DFT results

r²SCAN run on Ta3Cr3N (tantalum chromium nitride) (space group Fd-3m) finished: unit cell volume (Z = 16) = 1484 Å³, volume per atom = 13.25 Å³
r²SCAN+rVV10 run on open-framework silicon (Si24) finished: unit cell volume = 518.1 Å³, number of atoms in the cell = 24
PBE0 run on Lu2HfO5 (space group Cmc21) finished: unit cell volume = 476.8 Å³, number of formula units Z = 4
rev-vdW-DF2 run on MoSTe (space group P3m1) finished: unit cell volume = 257.9 Å³, number of formula units Z = 4